We ran DFT (PBEsol) on tetragonal AgTi [I41/amd, no. 141] and found that its bare c-axis plasma frequency ωp,c is 4.119 eV, its direction-averaged resistivity scaling figure of merit (ρ0λ) is 11.64 10⁻¹⁶ Ω m², its ρλ figure of merit for basal-plane transport is 13.36 10⁻¹⁶ Ω m² and its ρ0 × λ (∥ c) is 9.257 10⁻¹⁶ Ω m².

When tetragonal CMoV [I-4m2, no. 119] is calculated with r2SCAN meta-GGA (remark: doubtful), the bare c-axis plasma frequency ωp,c is 2.070 eV.